tetragonal Fe2GeO4 (No. 88) / r2SCAN+U / magnetic moment: 0.00 μB/atom
Na2Mn2CrO6 (C2) / r2SCAN+U / site moments (Cr): 2.40 μB
spinel CdIn2O4 (No. 227), +1% (110) biaxial strain / DFT (r2SCAN) / computed band gap: 1.49 eV
tetragonal intermetallic TiFe3Al2 (No. 123) / EAM (force field) / volume: 13.8 Å³/atom
orthorhombic LaLuS3 (lanthanum lutetium sulfide) (No. 62) / r2SCAN+D3(BJ)-ATM / formation energy: -2.54 eV/atom
tetragonal intermetallic ZrFeAl5 (No. 123) / DFT (r2SCAN) / resistivity times mean free path along worst axis: 22.1 ×10⁻¹⁶ Ω m²
orthorhombic intermetallic NbRuPdCu (No. 47) / DFT (PBEsol) / density: 10.78 g/cm³ / mean distance to the nearest neighbour: 2.602 Å / lattice constant a: 3.583 Å / lattice constant b: 3.773 Å / lattice constant c: 4.148 Å / mean distance from the Pd site to its 12 nearest neighbours: 2.715 Å
Ba2Fe2Ti4O13 (C2/m) / r2SCAN+U / elastic constant (C44): 81.4 GPa / elastic constant (C55): 53.4 GPa / elastic constant (C66): 82.5 GPa / elastic constant (C15): 1.8 GPa / elastic constant (C25): 6.8 GPa / elastic constant (C35): 10.2 GPa
orthorhombic Rb2CuBr3 (rubidium copper bromide) (No. 62), (013) slab, top layer 2 Br, then RbBr / r2SCAN+rVV10 / surface energy: 0.30 J/m2
hexagonal BaAgSb(10-12) on a hexagonal MoTe2(0001) substrate, coincidence cell 2 / r2SCAN+rVV10 with HSE06 band edges / valence offset (film less substrate): 1.28 eV / conduction offset (film less substrate): 0.431 eV
tetragonal MgTiPd2Cu2Al2 (No. 115) / DFT (r2SCAN) / elastic constant (C11): 235 GPa / elastic constant (C12): 58.1 GPa / elastic constant (C13): 111 GPa / elastic constant (C33): 172 GPa / elastic constant (C44): 79.5 GPa / elastic constant (C66): 23.7 GPa
Mn2ZnSi3 (Amm2) / DFT (r2SCAN) / bulk modulus: 205 GPa